First-principles data

When AgN2HO6 in C2/c is calculated with r2SCAN + spin-orbit coupling, the valence spin splitting is 0.00 meV, the valence spin splitting coefficient α is 0.00 eV Å, the conduction spin splitting is 0.00 meV and the conduction spin splitting coefficient α is 0.00 eV Å.
When Fe2GaMn in P4/mmm is calculated with DFT-PBEsol (remark: not the ground state), the density of states within about 0.4 eV of the Fermi level is 0.934 states/eV per atom, the spin polarisation near the Fermi level is -4.86 % and the largest spin moment on one atom is 2.655 μB.